Computed values

O-site Cl (Cl_O) in delafossite AgInO2 (in equilibrium with the phases into which the crystal would decompose) was studied in r2SCAN with HSE06 band edges (remark: further charges may be stable), where its ΔHf (EF = E_VBM + Eg/2) equals 2.15 eV.
Within r2SCAN, a neutral Ti vacancy (V_Ti) in rhombohedral BaTiO3 (Ti-rich) is found to have an E_f of 13.5 eV.
Within PBEsol+DMFT, CoCu3Ti3Al (#21) is found to have a long-time d-shell moment in the paramagnet (maximum over sites) of 0.400 μB, a largest instantaneous d-shell moment m_inst of 1.701 μB and a quasiparticle mass renormalisation of 1.308.
Fe2Zn (#164) was studied in r2SCAN, where its real part of the dielectric constant at a wavelength of 633 nm equals -1.5 and its imaginary permittivity ε″ at 633 nm equals 17.
Ti3TaSn2 (#164) was studied in r2SCAN, where its ΔHf equals -0.3 eV/atom.
CuScTi4O10 (#12) was studied in r2SCAN+U, where its magnetic moment per atom equals 0.0 μ_B/atom.
Within r2SCAN+rVV10, the (10-10) surface plane of Zr3MnAl3Si2 (#189) (5.7 Å film) is found to have a calculated band gap of 0.0 eV.
Sr8Ga7 (#198) was studied in r2SCAN, where its stiffness matrix element C11 equals 60.5 GPa, its stiffness matrix element C12 equals 16.6 GPa and its stiffness matrix element C44 equals 21.1 GPa.